First-principles data

According to r²SCAN+U+rVV10, PtMn3O8 (R-3m) (600 K) has a third-order force as a percentage of the second-order force for classical thermal displacements of 19, a four-phonon percentage of the total scattering rate of heat-carrying phonons of 6 and a percentage of lattice thermal conductivity from wave-like tunnelling of 2.
At the r²SCAN+rVV10 level, NdRbTe4 (P4/nbm) (remark: 4f levels left out) shows an energy above the ground-state hull of 0.0 meV per atom, a ρ of 5.65 g cm⁻³ and a heat of formation with spin-orbit effects included of -1.134 eV/atom.